Computed values

With r2SCAN, we obtain for Pd<sub>2</sub>ZrSc in Cmcm an ε<sub>2</sub>^inter(3 eV) of 8.9 and an ε<sub>2</sub>^inter(5 eV) of 13.
With r2SCAN+rVV10, we obtain for C28H32N16 in P-1 a ⟨q<sub>Bader</sub>⟩(C) of 0.20 e, a ⟨q<sub>Bader</sub>⟩(H) of 0.04 e and a ⟨q<sub>Bader</sub>⟩(N) of -0.43 e.
Calculations on InScK<sub>2</sub>I<sub>4</sub>Br<sub>2</sub> in P-1 with SevenNet-l3i5 (machine-learned potential) yield a lowest optical-branch frequency at the BZ center (negative for an imaginary mode) of 27.81 cm-1.
Calculations on the (131) surface of Ti4PdCu in Cmmm with r2SCAN yield a workfunction of 4.16 eV.